Calculated properties

r2SCAN gives Be10Si3O16 (Pmn21) a total magnetic moment of 0.00 μB/formula unit. r2SCAN predicts that CoScBC (No. 129) has a total magnetic moment of 0.00 μB per formula unit. r2SCAN predicts that Al8Fe4Er (No. 139) (remark: 4f moments left out) has a net moment per formula unit of 6.97 μB. r2SCAN predicts that Cu3Mn3SiAs2 (No. 189) has a net magnetic moment of 0.00 μB/formula unit. r2SCAN gives Na2Ca2Ta3O10 (I4/mmm) a magnetic moment per formula unit of 0.00 μB. HSEsol predicts that zinc-blende CdS (F-43m) has a net magnetisation of 0.00 μB per formula unit. HSE06 predicts that PrAgO (P4/nmm) (remark: another spin order may be lower) has a net moment per formula unit of 1.99 μB. r²SCAN+rVV10 gives NO2B2F7 (No. 15) a net magnetisation of 0.00 μB per formula unit. r2SCAN gives Zn4CdTe5 (No. 82) a net moment per formula unit of 0.00 μB. r²SCAN0 predicts that kalininite (Cr2ZnS4) has a total magnetic moment of 6.00 μB/formula unit. TASK gives NdCuPb (P63/mmc) (remark: not the ground state) a net magnetic moment of 3.56 μB per formula unit. r2SCAN predicts that Ca3IrO5 (Amm2) (remark: the magnetic order is undecided) has a net magnetic moment of 0.50 μB/formula unit. r²SCANh predicts that OsSrF6 (No. 166) (remark: another spin order may be lower) has a net magnetic moment of 2.0 μB per formula unit. r²SCAN+rVV10 gives β-Sr2GeN2 a net moment per formula unit of 0.00 μB. r²SCAN+rVV10 gives MgLiCl3 (No. 12) a net magnetic moment of 0.00 μB/formula unit. r2SCAN gives Cr6V5Nb (No. 71) a net magnetisation of 4.25 μB per formula unit. PBEsol predicts that Pt3Pd2Co4Fe (No. 25) (remark: another spin order may be lower) has a magnetic moment of 12.02 μB/formula unit. BEEF-vdW gives Co3S4 (Fd-3m) a total magnetic moment of 0.00 μB/formula unit. r²SCAN+rVV10 gives CrAlO4H2 (No. 164) a total spin moment per formula unit of 0.00 μB. HSE06 predicts that Ti2CaSrF10 (No. 5) (remark: another spin order may be lower) has a total magnetic moment per formula unit of 2.00 μB. PBEsol predicts that Co2TmGe2 (No. 139) (remark: other calculations of this phase find no net moment) has a total spin moment of 1.35 μB per formula unit. PBEsol gives Ga2Fe6N (No. 225) (remark: other calculations of this phase find no net moment) a magnetic moment per formula unit of 9.14 μB. HSE06 gives MgMnSi (P4/nmm) (remark: other calculations of this phase find no net moment) a magnetic moment of 4.05 μB/formula unit. r2SCAN gives Sn(SeO3)2 (P21/c) a magnetic moment per formula unit of 0.00 μB. r2SCAN predicts that MgLi2GeO4 (No. 91) has a total spin moment per formula unit of 0.00 μB. PBE gives CrNiAs (P-62m) a magnetic moment of 2.99 μB per formula unit. r²SCAN+rVV10 gives RuY2Li (No. 123) a net magnetisation of 0.00 μB per formula unit. r2SCAN predicts that AlW2Si3 (No. 99) has a net magnetisation of 0.00 μB per formula unit. r²SCAN+rVV10 predicts that BiCdSb (No. 1) has a total magnetic moment of 0.00 μB per formula unit. r²SCANh predicts that Pd2CaSi2 (No. 139) has a magnetic moment per formula unit of 0.00 μB. PBEsol gives MnNaP (No. 129) (remark: other calculations of this phase find no net moment) a net magnetisation of 1.26 μB per formula unit. PBE+D3(BJ) predicts that NdOI (No. 129) (remark: other calculations of this phase find no net moment) has a total magnetic moment of 3.0 μB/formula unit.